Calculated properties

DFT-HSE06 run on Pd4In3Sn3 in P2/m (remark: doubtful: it includes the strain energy of another functional's geometry) finished: total energy with respect to the P2/c-ordered phase = -1.780 meV/atom